DFT results

crystal, symmetry, method, result
La2CoTiO6, P4/mmm, CHGNet 0.3.0 (machine-learned potential), volume of the conventional unit cell 122.4 Å³; number of atoms in the cell 10
Ta4ZnGaC2, P-6m2, r2SCAN meta-GGA, conventional cell volume 113.8 Å³; number of atoms in the cell 8